| Formula | Space group | Case | Theory | Remark | Result |
|---|---|---|---|---|---|
| In2PbCl6 | R3 | - | vdW-DF3-opt2 | - | volume per atom 28 A^3/atom |
| orthorhombic PdP2O6(010) with a cubic SnF3(110) overlayer | - | - | r²SCAN+rVV10 | - | d_min (film–substrate) 2.05 Å |
| Ag3BiS3 | R3c | holes | r²SCAN + SOC | The undoped crystal's own electrons and holes change the coefficient by 10 μV/K or more up to 10¹⁸ per cm³ at 900 K, and the second set's often at heavier doping and lower temperature too. Those values hang on the gap, and on giving electrons and holes the same relaxation time. r2SCAN usually makes a gap too narrow. HSE06 gives these bands a gap of 1.28 eV | S (600 K, doping 1e+18 cm⁻³) 501 uV/K; S (600 K, doping 1e+19 cm⁻³) 307 uV/K; S (600 K, doping 1e+20 cm⁻³) 133 uV/K |
| Ta3V3Pt2 | R32 | - | r2SCAN | - | electric field gradient V_zz at Ta 12.9 ×10²¹ V/m²; asymmetry parameter of the electric field gradient at Ta 0.02; magnitude of e²qQ/h at the Ta site 986 MHz; highest-frequency Ta NQR line 211 MHz; electric field gradient V_zz at V 1.31 ×10²¹ V/m²; asymmetry parameter of the electric field gradient at V 0.38 |
| (013)-oriented Sn2Al2Ba3 surface | No. 71 | top layer half a plane of Ba, then Sn | r2SCAN | - | specific surface energy 0.8 J/m^2 |
| (0001)-oriented Bi2AlHf4N2 surface | No. 194 | - | r²SCAN+rVV10 | - | specific surface energy 0.2 J/m^2 |
| Zn3Cu2PtHf3 | No. 189 | - | r2SCAN | - | volume per atom 16 A^3/atom |
| Al8Cu4Ce | No. 139 | - | r2SCAN | - | 3p orbital population per Al atom (occupied states) 2.3; barycentre of the filled part of the Al 3p band referenced to the Fermi energy -4.25 eV |
| CaFe2O4-type strontium scandate | - | - | r²SCAN (on a learned potential's structures, which DFT didn't relax again where its forces were small, with any size correction from that potential's own relaxations) | - | 3D percolation barrier for interstitial H migration 1 eV |
| RhNb2S6 | No. 12 | - | r²SCAN+rVV10 | - | interband contribution to ε_2 at 3 eV 9.5; interband contribution to ε_2 at 5 eV 11 |
| SnCdGeAsP | No. 1 | hole carriers | r²SCAN + SOC | The undoped crystal's own electrons and holes change the coefficient by 10 μV/K or more up to 10²⁰ per cm³ at 300 K, up to 10²⁰ at 600 K and up to 10²⁰ at 900 K, and the second set's often at heavier doping and lower temperature too. Those values, of which some even have their sign reversed, hang on the overlap, and on giving electrons and holes the same relaxation time. r2SCAN can close a real gap. HSE06 gives these bands a gap of 0.04 eV | S (600 K, doping 1e+18 cm⁻³) -37 uV/K; S (600 K, doping 1e+19 cm⁻³) -30 uV/K; S (600 K, doping 1e+20 cm⁻³) 39 uV/K; S (600 K, doping 1e+21 cm⁻³) 63 uV/K |
| W2FeB2 | P4/mbm | (100) surface, ending in half a plane of Fe over B | r2SCAN | - | on-site magnetic moment μ of the outermost Fe atoms 2.97 μB |
| ZnPd6Y | No. 123 | - | r2SCAN | - | L* value 77; CIELAB a* -3; b* -6; C* 7 |
| CsYZnSe3 | Cmcm | at 300 K | r²SCAN+rVV10 | - | phonon thermal conductivity along the a axis 2.7 W/(m K); κ_L along b 0.82 W/(m K); lattice thermal conductivity along [001] 1.5 W/(m K) |
| NiBi12O20 | No. 5 | - | r²SCAN+U | - | crystallographic density D_x 9.08 g/cc |
| In0.1875Al0.25Ga0.5625As/GaAs0.5625P0.4375 on GaAs(001) | - | - | HSE06 + SOC | - | conduction band offset (GaAs0.5625P0.4375 relative to In0.1875Al0.25Ga0.5625As) 0.181 eV; valence band offset (In0.1875Al0.25Ga0.5625As relative to GaAs0.5625P0.4375) 0.0616 eV; calculated E_g(In0.1875Al0.25Ga0.5625As) 1.43 eV; calculated E_g(GaAs0.5625P0.4375) 1.67 eV |